First-principles data

| formula | space group | case | functional | result |
|---|---|---|---|---|
| tetragonal DyOs2Si2(101) surface | No. 139 | outermost layer a half layer of Dy, subsurface Os | r2SCAN | directionally averaged tensile surface stress 1.1 N/m |
| tetragonal Hf3TaIn8 | No. 139 | - | r2SCAN+SOC | formation energy from the elements -0.13 eV per atom |